stannite-type CZTS
functional: GGA-PBE
cell volume (16 atoms): 327.1 Å³

AuTeCl [P2₁/c]
functional: r2SCAN+rVV10
unit-cell volume: 322.4 Å³
number of atoms in the cell: 12